| Compound | Symmetry | Case | Theory | Remark | Result | experimental value |
|---|---|---|---|---|---|---|
| TiFeNi2 | I4/mmm | constrained to the TiFePt2 lattice | PET-OMat-S (machine-learned potential) | - | elastic tensor component C44 50.68 GPa; νH 0.284; longitudinal sound velocity vl (polycrystalline) 4.279 km s⁻¹; polycrystalline transverse sound velocity 2.350 km s⁻¹; Debye temperature from elastic constants 319.9 K | - |
| ordered In0.25Al0.75Sb | P-43m | 121Sb Mössbauer resonance | r²SCAN+rVV10 | - | Sb Mössbauer shift δ (w.r.t. InSb) 1.22 mm/s; quadrupole coupling eQV_zz at the Sb site -1.20 mm/s; principal EFG component Vzz at the Sb site 2.73 ×10²¹ V/m²; EFG asymmetry (Sb) 0.00 | - |
| TiPt2Ga | P6_3/mmc | - | PET-MAD-S 1.6 (machine-learned potential) | - | bulk modulus K 179 GPa | - |
| Bi4O4Se3 | Amm2 | - | r²SCAN + SOC | The undoped crystal's own electrons and holes change the coefficient by 10 μV/K or more up to 10¹⁹ per cm³ at 600 K and up to 10¹⁹ at 900 K, and the second set's often at heavier doping and lower temperature too. Those values hang on the gap, and on giving electrons and holes the same relaxation time. r2SCAN usually makes a gap too narrow. HSE06 gives these bands a gap of 0.71 eV | Seebeck tensor component Saa at 600 K without doping 233 uV/K; Seebeck tensor component Saa at 900 K without doping 159 uV/K; Seebeck coefficient along b at zero doping and T = 300 K 466 uV/K; Seebeck coefficient along b at zero doping and T = 600 K 239 uV/K; Seebeck coefficient along b at zero doping and T = 900 K 145 uV/K | - |
| In2AgSb | Amm2 | - | WC | - | avg. Fermi velocity vF 5.767 10⁵ m/s | - |
| Cu3I2Cl | Imm2 | - | r²SCAN+rVV10 | - | convex hull distance ΔE_hull 52 meV/atom; E_coh 3.06 eV/atom; ρ 5.55 g/cm³; formation energy with SOC -0.278 eV/atom | - |
| Ga3Al2P3Sb2 | Imm2 | under biaxial strain of -3% in the (001) plane | DFT-PBEsol | - | lowest q = 0 optical phonon frequency ν_opt (minus sign if imaginary) 40.90 cm-1 | - |
| YbAg2Si2 | I4/mmm | - | DFT-r2SCAN | - | principal EFG component Vzz at the Ag site -2.51 ×10²¹ V/m²; EFG asymmetry (Ag) 0.00; principal EFG component Vzz at the Si site -0.07 ×10²¹ V/m²; EFG asymmetry (Si) 0.00 | - |
| kesterite-type Cu2HgSnSe4 | - | - | HSE12s | - | computed band-gap energy 0.42 eV | Cu2HgSnSe4 (tetragonal, I-42m): band gap = 0.17 eV |
| BaTi2F10 | C2/c | - | DFT-r2SCAN | - | electron mass 11° off the a-axis 3.8 mₑ; conduction-band effective mass at 11° from the normal to the (001) plane 9.5 mₑ | - |
| ferroelectric strontium bismuth niobate | - | O vacancy defect, site at 0 0.3 0.46, multiplicity 4, Wyckoff letter a | r²SCAN with HSE06 band edges | further charges may be stable | transition level ε(2+/+) measured from the VBM 3.31 eV | - |
| (100) CFTS surface | I-42m | 10.8 Å thick film | DFT (LDA) | not the ground state | mean density of states in a window of roughly ±0.2 eV centred on EF 0.557 states/eV per atom; spin polarisation in the vicinity of the Fermi level -10.55 %; maximum local spin moment 2.755 Bohr magnetons | - |
| Li3VTe4 | P-43m | - | DFT-r2SCAN | - | lowest q = 0 optical phonon frequency ν_opt (minus sign if imaginary) 27.63 cm-1 | - |
| Ba2Pd4ZnSb3 | P-4m2 | - | DFT-r2SCAN | - | imaginary dielectric function ε2 (interband only) at 0.5 eV 53; imaginary dielectric function ε2 (interband only) at 0.75 eV 24; imaginary dielectric function ε2 (interband only) at 1 eV 22; imaginary dielectric function ε2 (interband only) at 1.25 eV 20; imaginary dielectric function ε2 (interband only) at 1.5 eV 18; imaginary dielectric function ε2 (interband only) at 2 eV 9.3 | - |
| Ag2Al2Se3S | C2 | - | DFT-r2SCAN | doubtful: two programs disagree under PBEsol | νH 0.357; longitudinal sound velocity vl (polycrystalline) 4.150 km s⁻¹ | - |
| NaIn(IO3)4 | P2_1/c | - | r²SCAN+rVV10 | - | bulk modulus K 42 GPa | - |